First-principles data

We ran r2SCAN on La3Ag4In4 (space group No. 71) and found that its E_f is -0.4 eV/atom. When Co3In3P4 (space group P1) is calculated with r2SCAN+rVV10, the E_f is -0.3 eV/atom.